HgIn2Se2 (P-6m2); an independent-particle absorption spectrum (r2SCAN, shifted to HSE06's gap); calculated optical absorption edge minus bandgap: 0.09 eV; refractive-index anisotropy at 589 nm: 0.308; RI at 589 nm: 3.10
delafossite LaCuO2 (R-3m); an independent-particle absorption spectrum (r2SCAN, shifted to HSE06's gap); calculated optical absorption edge minus bandgap: 0.12 eV; refractive-index anisotropy at 589 nm: 0.154; RI at 589 nm: 2.12
Ta9O21(PO4) (I-4); an independent-particle absorption spectrum (r2SCAN, shifted to HSE06's gap); calculated optical absorption edge minus bandgap: 0.44 eV; refractive-index anisotropy at 589 nm: 0.052; RI at 589 nm: 2.09